Computed values

We ran HSE06 hybrid DFT on thorite (thorium orthosilicate) and found that its net moment is 0.00 μB/formula unit. When MnCu₄Sn (F4̄3m) is calculated with r2SCAN meta-GGA, the total spin moment is 0.00 μB per formula unit. We ran HSE06 hybrid DFT on YCdSbTe (P3m1) and found that its total spin moment per formula unit is 0.00 μB. We ran DFT (PBEsol) on La₃Y₂Hf₅N₁₀ (C2/m) and found that its total magnetic moment per formula unit is 0.00 μB. When CuPS (Pnma) is calculated with r2SCAN meta-GGA, the total spin moment per formula unit is 0.00 μB. We ran r2SCAN meta-GGA on Pt₂Se₃ (C2/m) and found that its total spin moment per formula unit is 0.00 μB. We ran r2SCAN meta-GGA on calcium tellurate (P2/c) and found that its magnetic moment per formula unit is 0.00 μB. We ran r²SCAN+rVV10 on CsRbThBr₆ (I4̄) and found that its net moment per formula unit is 0.00 μB. When Mn₄AlN₅ (R3̄m) is calculated with r2SCAN meta-GGA, the magnetic moment is 0.00 μB/formula unit. When BePO₂F₃ (Ima2) is calculated with r2SCAN meta-GGA, the total magnetic moment is 0.00 μB per formula unit. We ran r2SCAN meta-GGA on In₃O₅ (P2₁/c) (remark: the magnetic order is undecided) and found that its total magnetic moment per formula unit is 0.00 μB. When BaPd₅Si₁₂ (C2/m) is calculated with r2SCAN meta-GGA, the net magnetic moment is 0.00 μB/formula unit. We ran DFT (PBEsol) on HfNb₂Sn (P4₂/mmc) and found that its net moment is 0.00 μB/formula unit. When MgHg₃O₄ (P1̄) is calculated with r²SCAN+rVV10, the total magnetization per formula unit is 0.00 μ_B. We ran r2SCAN meta-GGA on ReFe₄Ir (Cmmm) and found that its total spin moment is 0.00 μB per formula unit. When Hf₂RuPt (Fm3̄m) is calculated with r2SCAN meta-GGA, the magnetic moment per formula unit is 0.19 μB. We ran DFT (PBEsol) on LiCaPd2H6 (Fm-3m) and found that its magnetic moment is 0.00 μB per formula unit. When Li₁₆Zn₈Al₁₆Se₃₉ (P1) is calculated with r²SCAN+rVV10, the total spin moment is 0.00 μB per formula unit. When Tl₂Sc₄N₃ (P3̄m1) is calculated with r2SCAN meta-GGA, the magnetic moment is 0.00 μB/formula unit. We ran r2SCAN meta-GGA on Mn₄Ni₂RuPd (I4/mmm) and found that its total spin moment is 0.00 μB per formula unit. We ran r2SCAN meta-GGA on CsLuHgTe3 (Cmcm) and found that its net magnetic moment is 0.00 μB/formula unit. When MnTiN₂ (R3̄m) is calculated with r2SCAN meta-GGA, the total spin moment is 0.00 μB/formula unit. We ran PBE+U on Ag2Ti7Cr2O19 (C2/m) (remark: another spin order may be lower) and found that its net moment is 3.99 μB/formula unit. When GeNbO (Cmcm) is calculated with r2SCAN meta-GGA, the net magnetic moment is 0.00 μB per formula unit.